First-principles data

* As₂BaSrZn (space group Cmc2₁): r²SCAN+rVV10 calculated least direct gap 0.82 eV
* Al₃Co₂La₃(20-1) slab (space group C2/m), La termination above La and Al: r²SCAN work function 2.26 eV
* AsGa₃InSb₃ (space group Cm), external pressure of 3 GPa: PBEsol volume 21.7 Å³/atom
* Sr2AgGa4Sn3 (space group P-4m2): r²SCAN nearest neighbours (Ga–Sn) 2.68 Å, nearest neighbours (Ag–Ga) 2.75 Å, nearest neighbours (Sr–Ag) 3.58 Å
* BaAg2Au2 (space group I4/mmm): r²SCAN nearest neighbours (Au–Au) 2.73 Å, nearest neighbours (Ag–Au) 2.81 Å, nearest neighbours (Ba–Au) 3.41 Å
* Mn3FeIr12 (space group P4/mmm): r²SCAN mean Bader basin volume (Mn) 8.9 Å³, mean Bader basin volume (Fe) 9.0 Å³, mean Bader basin volume (Ir) 15.5 Å³
* CrNaO₆Se₂(11-22) slab (space group P3): r²SCAN+U surface energy 0.57 J/m2
* Ge₄Ni₁₅Sc (space group P4/mmm): r²SCAN site moments (Sc) -0.04 μB
* F₆IrNi (space group P-31c): r²SCAN+U mean on site force constant (Ni) 211 N/m, mean on site force constant (Ir) 785 N/m, mean on site force constant (F) 152 N/m
* Ga₂Hf₃Sb (space group Pbcm): r²SCAN volume 19.1 Å³/atom
* Sc₂O₃ glass, Si_{Sc} center, averaged over sites: HSE06 (remark: this method missed its lab check; a learned potential made the glass; only 1 of 6 sites gave a value) vertical level above valence band (charge 0 to +1) 1.96 eV, vertical level below conduction band (charge 0 to +1) 3.70 eV, vertical level above valence band (charge 0 to -1) 5.29 eV, vertical level below conduction band (charge 0 to -1) 0.38 eV
* AlFe₂ (space group Cmcm): r²SCAN resistivity times mean free path along worst axis 11.8 ×10⁻¹⁶ Ω m², spin polarisation of current 69 %